DFT results

r2SCAN+rVV10 predicts that LiGa2Ge2 [P3m1] has a conventional cell volume of 96.55 Å³, a number of atoms in the cell of 5 and a volume per atom of 19.31 Å³.

rVV10 predicts that Mo2TaVSe8 [Pmm2] has a unit cell volume (Z = 1) of 259.0 Å³.

HSE06 gives CdAg2VS4 [I-4] a unit-cell volume of 370.7 Å³, a number of atoms in the cell of 16 and a volume per atom of 23.17 Å³.

r2SCAN gives Ta3Nb [P4/mmm] a volume of the unit cell (4 atoms) of 72.20 Å³.

GFN1-xTB (tight binding) gives Ga2Al2AsP3 [Fmm2] a volume of the unit cell (32 atoms) of 704.5 Å³.

r2SCAN+D3(BJ) predicts that HfTiTe4 [C2/m] has a cell volume V (12 atoms) of 346.5 Å³ and a volume per atom of 28.87 Å³.

r2SCAN+rVV10 gives BaAs2S4 [P21/c] a conventional cell volume (56 atoms) of 1390 Å³.

PBE+U predicts that NaFe3F10 [I-42m] has a volume of the unit cell of 598.1 Å³ and a number of atoms in the cell of 56.

r2SCAN+U predicts that NiCr2O7 [Cmcm] has a unit cell volume (40 atoms) of 633.6 Å³.

PET-OMAD-S (machine-learned potential) predicts that Ca5Ga2As6 [Pbam] has a volume of the conventional unit cell (Z = 2) of 603.8 Å³.

PBE gives magnesite (MgCO3) [R-3c] a volume of the conventional unit cell (hexagonal axes, 30 atoms) of 288.5 Å³.

vdW-DF2 gives TiTcPtAl [F-43m] a conventional cell volume (Z = 4) of 250.6 Å³ and a volume per atom of 15.66 Å³.